Simulation summary

DFT (r2SCAN) run on wurtzite ZnS finished: unit cell volume = 78.38 Å³, number of formula units Z = 2
DFT (r2SCAN) run on Ga2Fe6B (space group #123) finished: unit cell volume = 105.6 Å³, number of atoms in the cell = 9, volume per atom = 11.73 Å³
DFT (r2SCAN) run on AlOs2Fe2Ti2Sb (space group #115) finished: unit cell volume = 111.0 Å³, number of formula units Z = 1
PET-OMat-S (machine-learned potential) run on Pd2FeSe2 (space group #72) finished: unit cell volume (20 atoms) = 323.0 Å³
DFT (r2SCAN) run on MgAg2GeSe4 (space group #82) finished: unit cell volume (Z = 2) = 413.4 Å³
DFT (r2SCAN) run on HgMgTe2 (space group #123) finished: unit cell volume = 110.1 Å³, number of formula units Z = 1, volume per atom = 27.51 Å³
r2SCAN+U run on CsLiNi12Sb2O18 (space group P1) finished: unit cell volume (34 atoms) = 394.7 Å³
r2SCAN-L run on AlAuHf (space group #194) finished: unit cell volume (Z = 2) = 107.8 Å³, volume per atom = 17.97 Å³
r2SCAN+SOC run on AlAuSe2 (space group #166) finished: unit cell volume (hexagonal axes) = 274.4 Å³, number of atoms in the cell = 12
r2SCAN+rVV10 run on GeSb2Se7 (space group P1) finished: unit cell volume = 2318 Å³, number of formula units Z = 8
r2SCAN+rVV10 run on ScTl3Sb2S6 (space group #12) finished: unit cell volume = 590.9 Å³, number of formula units Z = 2, volume per atom = 24.62 Å³
DFT (r2SCAN) run on α-quartz SiO2 finished: unit cell volume (Z = 3) = 113.7 Å³, volume per atom = 12.63 Å³